Calculated properties

[r²SCAN+U] SrFeSiO4 (Cc): total magnetic moment per formula unit = 0.00 Bohr magnetons
[PBE] La2Pd2In (P4/mbm): total magnetic moment = 0.00 μB per formula unit
[r²SCAN+rVV10] BiPO4 (P21/m): total spin moment = 0.00 μB/formula unit
[r2SCAN] VMoWS4 (Cm) (remark: not the ground state): magnetic moment per formula unit = 2.86 μB
[PBE] Zr10NiSnSb4 (I422): magnetic moment = 0.00 μB/formula unit
[r2SCAN] Al2(HPO4)(H2PO4)(PO4) (P1): magnetic moment = 0.00 μB/formula unit
[r2SCAN] Zr5Ge4 (P1): net moment = 0.00 μB/formula unit
[r2SCAN] Ta2VRe (Fm-3m): total magnetic moment = 0.8 μB per formula unit
[r²SCAN+rVV10] C12H16Cl2N4Ni (P21/c): magnetic moment = 2.00 μB per formula unit
[r2SCAN] LuY2H6 (P4/nmm): total magnetic moment = 0.00 μB/formula unit
[r²SCAN+U+rVV10] AlVTe2O8 (P21/c): net moment = 0.00 μB/formula unit
[r2SCAN] MoMn2Co (Fm-3m): net moment = 5.2 μB/formula unit
[HSE06] Sn5Te6 (C2/m): total moment μ_tot = 0.00 μB per formula unit
[r2SCAN] CeOF2 (Pna21): magnetic moment = 0.00 μB per formula unit
[r²SCAN+rVV10] AgInSiSe4 (I-4): magnetic moment per formula unit = 0.00 μB
[r2SCAN] Ba3SrZr4O12 (Cmcm): total spin moment = 0.00 μB per formula unit
[PBE] Li4Rh2PbGe (I-42d): net magnetic moment = 0.00 μB per formula unit
[r²SCAN+rVV10] MnP-type IrSi (Pnma): total spin moment per formula unit = 0.00 μB
[r2SCAN] PbPdTe2F2 (R-3m): magnetic moment = 0.00 μB/formula unit
[r²SCAN+U] K3Ra2UO6 (C2/m): net magnetic moment = 1.00 μB per formula unit
[r²SCAN+rVV10] Rb2Np2PuTe6 (C2/m): total magnetic moment per formula unit = 12.00 Bohr magnetons
[HSE06] NiAu (P4/nmm) (remark: other calculations of this phase find no net moment): net moment = 0.75 μB/formula unit
[r2SCAN] Ti(CN2)2 (Pn-3m): net magnetic moment = 0.00 μB/formula unit
[r2SCAN] B2 ScCd (Pm-3m): magnetic moment per formula unit = 0.00 μB